W2SSe2Te (Cm) by MACE-MPA-0+D3(BJ) (machine-learned potential) -> unit-cell volume 254.3 Å³, number of formula units Z 2
Ga4PAs3 (Pm) by DFT-r2SCAN -> unit-cell volume 176.6 Å³, number of formula units Z 1
FeCoNi6 (R-3m) by DFT-PBEsol -> unit-cell volume (hexagonal axes, 24 atoms) 254.4 Å³
HfZr2SnO8 (P-4m2) by MACE-MPA-0 (machine-learned potential) -> unit-cell volume 139.8 Å³, number of atoms in the cell 12
Ag2Cu(NO3)4 (P-1) by DFT-r2SCAN -> unit-cell volume 477.3 Å³, number of atoms in the cell 38
Hf3Sn (P63/mmc) by r2SCAN+rVV10 -> unit-cell volume (8 atoms) 169.8 Å³
PbSi6C2Ge5 (R3m) by DFT (LDA) -> unit-cell volume (hexagonal axes, 42 atoms) 775.3 Å³
SiSe2 (I-42d) by PBEsol+D3(BJ) -> unit-cell volume 282.5 Å³, number of formula units Z 4, volume per atom 23.54 Å³
Fr2K2BrCl3 (Pm) by DFT-PBEsol -> unit-cell volume 302.9 Å³, number of formula units Z 1
Li4MgN2 (C2/m) by DFT-r2SCAN -> unit-cell volume 296.2 Å³, number of formula units Z 4
V2Mo8Ge3Si3 (C2) by PET-OMat-S (machine-learned potential) -> unit-cell volume 463.5 Å³, number of formula units Z 2
Eu3(BO3)2 (C2/c) by DFT-r2SCAN -> unit-cell volume 592.2 Å³, number of atoms in the cell 44
ScGaN2 (C2/m) by DFT-r2SCAN -> unit-cell volume 168.4 Å³, number of formula units Z 4
MgBeZn2S4 (R3m) by PET-OMat-S (machine-learned potential) -> unit-cell volume (hexagonal axes, 24 atoms) 466.8 Å³
Sc7V9O24 (P1) by r2SCAN+U -> unit-cell volume (Z = 1) 442.0 Å³
Sr2LuSbO6 (I4/m) by DFT-r2SCAN -> unit-cell volume 274.8 Å³, number of atoms in the cell 20